crystal	space group	functional	result
Ca4Au3Sn	Pmm2	DFT (r2SCAN)	states at the Fermi level per eV per atom of its element (Ca 3d) 0.37; states at the Fermi level per eV per atom of its element (Au 5d) 0.033; states at the Fermi level per eV per atom of its element (Sn 5s) 0.018; states at the Fermi level per eV per atom of its element (Sn 5p) 0.64
LuFeC2	Amm2	DFT (r2SCAN)	states at the Fermi level per eV per atom of its element (Lu 5d) 0.24; states at the Fermi level per eV per atom of its element (Lu 4f) 0.003; states at the Fermi level per eV per atom of its element (Fe 3d) 1.11; states at the Fermi level per eV per atom of its element (C 2p) 0.11